Crystal & Symmetry & Method & Result \\
\hline
Sn7Mg3 & #12 & r2SCAN & energy above the hull (EAH) 180 meV per atom; atomisation energy per atom 2.73 eV atom⁻¹; total density of states (TDOS) at EF 0.46 per eV per atom; γ_band 10.9 mJ/(mol K²); crystal density 5.97 g/cm3; DFT+SOC formation energy 0.066 eV atom⁻¹ \\
ZnPdCoTi & #99 & r2SCAN & energy above the hull (EAH) 65 meV per atom; atomisation energy per atom 4.18 eV atom⁻¹; total density of states (TDOS) at EF 0.40 per eV per atom; γ_band 3.80 mJ/(mol K²); crystal density 8.45 g/cm3 \\
Co2CsP2 & #139 & r2SCAN & energy above the hull (EAH) 0.0 meV per atom; atomisation energy per atom 3.95 eV atom⁻¹; total density of states (TDOS) at EF 0.36 per eV per atom; γ_band 4.25 mJ/(mol K²); crystal density 5.28 g/cm3 \\
MoCu3Te4 & #215 & r²SCAN+rVV10 & energy above the hull (EAH) 53 meV per atom; atomisation energy per atom 3.66 eV atom⁻¹; total density of states (TDOS) at EF 0.36 per eV per atom; γ_band 6.80 mJ/(mol K²); crystal density 6.54 g/cm3; DFT+SOC formation energy -0.100 eV atom⁻¹ \\
ZrPa2Na3Se6 & #12 & r2SCAN & energy above the hull (EAH) 52 meV per atom; atomisation energy per atom 4.60 eV atom⁻¹; total density of states (TDOS) at EF 0.37 per eV per atom; γ_band 10.6 mJ/(mol K²); crystal density 6.07 g/cm3; DFT+SOC formation energy -1.524 eV atom⁻¹ \\
Ag5YbBa2S6 & #12 & r2SCAN & energy above the hull (EAH) 0.0 meV per atom; atomisation energy per atom 3.91 eV atom⁻¹; total density of states (TDOS) at EF 0.42 per eV per atom; γ_band 13.7 mJ/(mol K²); crystal density 6.04 g/cm3; DFT+SOC formation energy -1.183 eV atom⁻¹ \\
YTaCo4B4 & P4/mmm & r2SCAN & energy above the hull (EAH) 40 meV per atom; atomisation energy per atom 6.05 eV atom⁻¹; total density of states (TDOS) at EF 0.51 per eV per atom; γ_band 11.9 mJ/(mol K²); crystal density 8.62 g/cm3; DFT+SOC formation energy -0.474 eV atom⁻¹ \\
Sn3AlNi4La2 & #115 & r2SCAN & energy above the hull (EAH) 63 meV per atom; atomisation energy per atom 4.56 eV atom⁻¹; total density of states (TDOS) at EF 0.70 per eV per atom; γ_band 16.6 mJ/(mol K²); crystal density 7.56 g/cm3; DFT+SOC formation energy -0.573 eV atom⁻¹ \\